DFT results

r²SCAN run on Si: silicon with 2 B added and 3 Si removed, structure 1c20d2 finished: total energy change from the initial state = -0.60 eV
PBEsol run on AlN: AlN with 2 C and 1 H added, structure 7afd7b finished: total energy change from the initial state = -0.47 eV